Q: What does r2SCAN+rVV10 give for the tetragonal Mo5Si3(110)/rhombohedral GeTe(11-20) interface, fit 2?
A: The d_min (film–substrate) is 2.34 angstrom and the interface dipole is 0.0582 eV.

Task: estimate the r2SCAN result for Pd8AlTe2 (C2/m).
Answer: mean imaginary part of the interband dielectric function from 800 to 2500 nm 38

Q: What does HSE06 give for a F-on-S antisite in tetragonal SrCuSF (#129)?
A: The (+1/−1) CTL above the VBM is 1.41 eV and the (+1/−1) CTL below the CBM is 1.46 eV.

Task: estimate the r2SCAN result for Ti6Fe5Co (Cmmm).
Answer: n(Ti 3d) per atom summed over filled states 2.9, band center ε_3d − EF of occupied Ti states -2.35 eV, n(Fe 3d) per atom summed over filled states 7.0, band center ε_3d − EF of occupied Fe states -1.98 eV, n(Co 3d) per atom summed over filled states 7.8 and band center ε_3d − EF of occupied Co states -2.54 eV

Q: What does r2SCAN+U give for monoclinic BaCoTeO5 (#15)?
A: The average Bader charge of Ba is 1.63 e, the average Bader charge of Co is 1.39 e, the average Bader charge of Te is 3.45 e and the average Bader charge of O is -1.29 e.

Q: What does MACE-MPA-0 (machine-learned potential) give for trigonal MgCd2Zn3Te6 (#156)?
A: The frequency of the lowest Γ-point optical mode (negative values denote imaginary frequencies) is 19.85 cm-1.

Q: What does HSE06 give for the complex formed by a Si-site vacancy and a Si-site vacancy in zincblende SiGe (compositionally ordered alloy) (remark: v_Si–v_Si(+1) can rearrange into a lower defect; v_Si–v_Si can rearrange into a lower defect)?
A: The binding energy Eb (> 0 is attractive) for EF at the VBM is 0.74 eV.

Task: estimate the r2SCAN result for SrY12Co6 (Im-3).
Answer: mean atomic volume 26 Å³/atom

Task: estimate the r2SCAN result for InTa/Al2O3 (remark: a learned potential made the glass; this method failed a lab check: effective work function on HfO₂).
Answer: effective work function 4.171 eV

Task: estimate the r2SCAN+rVV10 result for a random alloy of GaTe0.25Se0.75 (P63/mmc).
Answer: mean separation between nearest-neighbor gallium and tellurium atoms 2.63 angstrom and mean separation between nearest-neighbor gallium and selenium atoms 2.47 angstrom

Task: estimate the r2SCAN result for Ni12CuSb3 (P4/mmm).
Answer: net magnetization 0.080 T and DOS spin polarization at EF -23 %

Task: estimate the HSE06 result for the (110) surface of Na3LiWO5 (P-1) (8.7 Å film).
Answer: theoretical band gap Eg 5.0 eV